DFT results

## ZnGaAlGeN4 [Pc, No. 7], temperature: 300, bands: hse06, doping: 19
Boltzmann transport with scattering in proportion to the density of states (r2SCAN's bands fitted to HSE06's, with spin-orbit coupling) results
Seebeck coefficient at 300 K and an electron concentration of 10¹⁹ cm⁻³ (scattering rate proportional to the DOS): -101 μV/K
Seebeck coefficient at 300 K and a hole concentration of 10¹⁹ cm⁻³ (scattering rate proportional to the DOS): 349 μV/K